Simulation summary

At the r2SCAN level, ScAgGa (space group P-6m2, No. 187) shows a cell volume (3 atoms) of 55.10 Å³ and a volume per atom of 18.37 Å³.

According to PBEsol, KV2O4(IO3)3 (space group Ima2, No. 46) has a cell volume (76 atoms) of 1105 Å³.

At the HSE06 level, Pb6S2SeTe3 (space group Pmmm, No. 47) shows a cell volume (Z = 1) of 376.1 Å³.

According to PET-OMat-S (machine-learned potential), ZrTi4N5 (space group R-3m) has a cell volume (hexagonal axes, 30 atoms) of 303.5 Å³.